First-principles data

C5H11NO (#43) | r²SCAN+rVV10 | calculated band gap 5.1 eV
ordered Sr0.4Ca0.6 (#72) | r2SCAN | calculated band gap 0.0 eV
Zn2Sn2SbAs3 (#5) | GW (G0W0 from HSE06) | calculated band gap 0.6 eV
Tb3Fe5O12 garnet | HSE06 (remark: 4f levels left out) | calculated band gap 3.2 eV